Simulation summary

Task: estimate the r²SCAN result for Ru3Be [R-3m].
Answer: cell volume (hexagonal axes) 299.8 Å³ and number of atoms in the cell 24

Task: estimate the DFT-LDA result for indium nitride.
Answer: volume of the conventional unit cell (Z = 2) 59.93 Å³

Q: What does r²SCAN+rVV10 give for K3Sc3HfTe8 [R-3m]?
A: The unit cell volume (hexagonal axes, 45 atoms) is 1504 Å³.

Q: What does GGA-PBEsol give for ZrScAuGa [F-43m]?
A: The unit-cell volume (16 atoms) is 302.7 Å³.

Task: estimate the PET-MAD-S 1.6 (machine-learned potential) result for Ti3ZrO8 [Amm2].
Answer: volume of the unit cell (24 atoms) 266.6 Å³

Q: What does GGA-PBEsol give for Sb2Ga2PAs3 [Cm]?
A: The volume of the conventional unit cell (16 atoms) is 377.9 Å³.

Task: estimate the r²SCAN result for Ca3In12Sn [P4/mmm].
Answer: volume of the unit cell (16 atoms) 416.5 Å³

Q: What does vdW-DF-C09 give for TaPt5 [C2/m]?
A: The unit cell volume is 184.2 Å³ and the number of formula units Z is 2.

Task: estimate the r²SCAN result for B2NP [P-4m2].
Answer: unit cell volume (Z = 1) 34.83 Å³ and volume per atom 8.708 Å³

Task: estimate the r²SCAN result for RuVTe [F-43m].
Answer: unit cell volume 221.0 Å³ and number of formula units Z 4

Task: estimate the r²SCAN result for RuCu [Amm2].
Answer: cell volume V (12 atoms) 151.6 Å³

Q: What does r²SCAN+rVV10 give for Yb2CdSb2 [Cmc21]?
A: The cell volume (Z = 4) is 554.4 Å³.

Q: What does SCAN give for orthorhombic perovskite neodymium scandate?
A: The unit-cell volume (20 atoms) is 257.6 Å³.

Task: estimate the r²SCAN result for Pb5GeTe6 [C2/m].
Answer: unit cell volume (24 atoms) 804.6 Å³

Q: What does SevenNet-0 (machine-learned potential) give for AlScO3 [Pnma]?
A: The conventional cell volume is 215.9 Å³, the number of atoms in the cell is 20 and the volume per atom is 10.80 Å³.

Q: What does r²SCAN+rVV10 give for AgCuZrTe3 [C2/m]?
A: The unit cell volume (Z = 4) is 637.2 Å³.